When the (1 1 1) surface of SnMnPd2 [Fm-3m] (a half layer of Mn termination above Pd) is calculated with r²SCAN, the tensile surface stress τ averaged over in-plane directions is 0.5 N/m.